DFT results

Fe4GeAs3 (space group Pm), (10-1) surface | r²SCAN | surface energy: 1.08 J/m²
ThSeS (space group F-43m), (211) facet | r2SCAN+rVV10 | surface energy: 0.84 J/m²
AgTeI (space group C2/m), (110) facet, 11.7 Å film | LDA (remark: doubtful: it includes the strain energy of another functional's geometry) | surface energy: 0.43 J/m²
tantalum niobium silicide TaNbSi (space group Fmmm), (110) facet, 8.8 Å film | PBEsol | surface energy: 2.65 J/m²
Sc2Cu2Zn3 (space group C2/m), (100) surface, 12.5 Å film | r²SCAN | surface energy: 1.45 J/m²
CoTe (space group P4/nmm), (001) surface | r2SCAN+rVV10 | surface energy: 0.26 J/m²
Ta-Nb-Al compound TaNb$_{12}$Al$_{3}$ (space group Pmmm), (013) facet | r²SCAN | surface energy: 2.47 J/m²
Sr-Cu-Sn compound SrCu$_{4}$Sn$_{2}$ (space group I4/mcm), (110) facet, top layer half a layer of Sr, then Sn | r²SCAN | surface energy: 0.95 J/m²
lead chromium oxide PbCrO$_{4}$ (space group I4$_{1}$/a), (001) facet, no spin | r²SCAN | surface energy: 0.30 J/m²
AgLaSrSTe$_{2}$ (space group Cmcm), (010) facet, 14.4 Å film | r²SCAN | surface energy: 0.54 J/m²
PbBi$_{2}$Si$_{3}$O$_{12}$Te (space group P2$_{1}$3), (111) facet | r²SCAN | surface energy: 1.02 J/m²
zirconium aluminum carbide Zr$_{4}$AlC$_{2}$ (space group Cmcm), (001) facet, top layer half a layer of ZrAl, then Zr | r²SCAN | surface energy: 1.92 J/m²
KNi2In9 (space group P6/mmm), (10-10) surface, no spin | r²SCAN | surface energy: 0.56 J/m²
AgAlAsO$_{4}$F (space group Pnna), (110) facet | r2SCAN+rVV10 (remark: may be polar) | surface energy: 0.97 J/m²
hafnium copper silicide HfCuSi (space group I4/mmm), (114) facet | r²SCAN | surface energy: 2.19 J/m²
LiGa6Si (space group Cmce), (011) surface | r2SCAN+rVV10 | surface energy: 1.07 J/m²